Ca₂InGe₂ (space group #127), gap: HSE06, wavelength: 365, period: 100, width: 30, height: 150 / PBEsol, with independent particles / film's refractive index n at 365 nm 2.04 / film's extinction coefficient k at 365 nm 2.93